First-principles data

compound & space group & theory & remark & result & experiment \\
\hline
CsRbCl$_2$F$_8$ & I$\bar{4}$ & r2SCAN & - & distance to the convex hull 23 meV/atom; atomization energy per atom 2.45 eV per atom; density ρ 3.42 g/cm^3 & - \\
V$_2$CoPt$_9$ & P4/mmm & r2SCAN & - & distance to the convex hull 4 meV/atom; atomization energy per atom 5.83 eV per atom; density ρ 18.07 g/cm^3; ΔE$_f$ with SOC -0.386 eV per atom & - \\
Sr$_2$TeSe & P4/mmm & r2SCAN+rVV10 & - & distance to the convex hull 43 meV/atom; atomization energy per atom 4.44 eV per atom; density ρ 4.68 g/cm^3; ΔE$_f$ with SOC -2.166 eV per atom & - \\
Ni$_2$FeGeO$_6$ & P1 & r2SCAN+U & - & distance to the convex hull 69 meV/atom; density ρ 5.90 g/cm^3 & - \\
cobalt fluoride & Fm$\bar{3}$m & r2SCAN+U & - & distance to the convex hull 36 meV/atom; density ρ 5.21 g/cm^3 & CoF2 (P42/mnm): density 4.46 g/cm³ (298 K) \\
Cs$_2$CaGeI$_6$ & P4/mmm & r2SCAN+rVV10 & - & distance to the convex hull 32 meV/atom; atomization energy per atom 3.02 eV per atom; density ρ 4.37 g/cm^3; ΔE$_f$ with SOC -1.349 eV per atom & - \\
Fr$_2$AgBiCl$_6$ & Fm$\bar{3}$m & r2SCAN+rVV10 & - & distance to the convex hull 0.0 meV/atom; density ρ 5.20 g/cm^3; ΔE$_f$ with SOC -1.591 eV per atom & - \\
Ca$_3$ZnGe$_5$O$_{14}$ & P321 & r2SCAN & - & distance to the convex hull 25 meV/atom; atomization energy per atom 5.17 eV per atom; density ρ 4.55 g/cm^3 & - \\
Li$_2$TlRhF$_6$ & C2/c & r2SCAN & - & distance to the convex hull 41 meV/atom; atomization energy per atom 3.98 eV per atom; density ρ 5.40 g/cm^3; ΔE$_f$ with SOC -2.363 eV per atom & - \\
CoGeOS & P2$_1$/m & r2SCAN+rVV10 & - & distance to the convex hull 370 meV/atom; atomization energy per atom 4.36 eV per atom; density ρ 4.37 g/cm^3 & - \\
KLaMnTe$_3$ & Cmcm & r2SCAN+rVV10 & - & distance to the convex hull 19 meV/atom; atomization energy per atom 4.02 eV per atom; density ρ 4.81 g/cm^3; ΔE$_f$ with SOC -1.330 eV per atom & - \\
La$_2$ZnTi$_2$O$_8$ & P$\bar{4}$m2 & r2SCAN & - & distance to the convex hull 90 meV/atom; atomization energy per atom 6.43 eV per atom; density ρ 5.45 g/cm^3 & - \\
Ag$_3$SAt & P2$_1$ & r2SCAN+rVV10 & - & distance to the convex hull 21 meV/atom; density ρ 7.57 g/cm^3; ΔE$_f$ with SOC -0.073 eV per atom & - \\
Np$_3$PuO$_8$ & Pm$\bar{3}$m & r2SCAN & - & distance to the convex hull 7 meV/atom; atomization energy per atom 6.91 eV per atom; density ρ 11.29 g/cm^3; ΔE$_f$ with SOC -3.653 eV per atom & - \\
V$_4$SiTe$_4$S$_4$ & F$\bar{4}$3m & r2SCAN & - & distance to the convex hull 69 meV/atom; atomization energy per atom 4.19 eV per atom; density ρ 4.72 g/cm^3; ΔE$_f$ with SOC -0.778 eV per atom & - \\
α-Ce(SO$_4$)$_2$·4H$_2$O & - & r2SCAN+rVV10 & One compound that might be among its lowest competing phases, Ce2(SO4)3·4H2O (space group P2_1/c, with 116 atoms in its primitive cell), went uncalculated, so the energy above the hull may be too low & distance to the convex hull 0.0 meV/atom & - \\